DFT results

Crystal	Space group	Functional	Electronic density of states at the Fermi level N(EF) [per eV per atom]
NdScGe	I4/mmm	r2SCAN meta-GGA	0.49
VCo5Ga2	I4/mmm	r2SCAN meta-GGA	0.58